DFT-r2SCAN gives Mg2AgZn6 in C2/m a number of electrons in occupied 4d states per Ag atom of 9.9, an occupied Ag 4d band center relative to the Fermi level of -5.63 eV, a number of electrons in occupied 3d states per Zn atom of 10 and an occupied Zn 3d band center relative to the Fermi level of -7.85 eV.
DFT-PBEsol predicts that In<sub>3</sub>GaAl<sub>3</sub>As<sub>7</sub> in R3m has a calculated electronic band gap of 0.17 eV.
r2SCAN + SOC predicts that conduction-band electrons in Hf<sub>2</sub>TiPt<sub>4</sub>Sb<sub>4</sub> in I-42m (remark: The undoped crystal's own electrons and holes change the coefficient by 10 μV/K or more up to 10¹⁸ per cm³ at 900 K, and the second set's often at heavier doping and lower temperature too. Those values hang on the gap, and on giving electrons and holes the same relaxation time. HSE06 gives these bands a gap of 1.19 eV) has a S at carrier concentration 1e+18 cm⁻³ and T = 600 K of -558 uV/K, a S at carrier concentration 1e+19 cm⁻³ and T = 600 K of -366 uV/K, a S at carrier concentration 1e+20 cm⁻³ and T = 600 K of -216 uV/K and a S at carrier concentration 1e+21 cm⁻³ and T = 600 K of -138 uV/K.
DFT-r2SCAN predicts that Sr<sub>2</sub>MgPt<sub>3</sub>Zn<sub>4</sub> in P-4m2 has a Sr 4d PDOS at E<sub>F</sub> (states/eV/Sr atom) of 0.49, a Pt 5d PDOS at E<sub>F</sub> (states/eV/Pt atom) of 0.22 and a Zn 3d PDOS at E<sub>F</sub> (states/eV/Zn atom) of 0.009.
r2SCAN+rVV10 gives SeS in P212121 a calculated E<sub>g</sub>^dir of 1.51 eV.
DFT-r2SCAN predicts that K2Na2Nd4Nb2O13 in C2/c has a Bader volume averaged over K sites of 19.5 Å^3, a Bader volume averaged over Na sites of 8.2 Å^3, a Bader volume averaged over Nd sites of 16.9 Å^3, a Bader volume averaged over Nb sites of 10.2 Å^3 and a Bader volume averaged over O sites of 16.2 Å^3.
DFT-r2SCAN predicts that KSbB<sub>2</sub>O<sub>6</sub> in Cc has a valence-band hole effective mass at an angle of 6° to a of 3.6 m₀, a b-axis hole effective mass of 6.5 m₀ and a hole mass 6° off the ab-plane normal of 6.8 m₀.
DFT-r2SCAN gives CaRuRhGe<sub>2</sub> in I-4m2 a R at λ = 450 nm of 45 %, a R at λ = 550 nm of 45 %, a R at λ = 633 nm of 49 % and a R at λ = 650 nm of 49 %.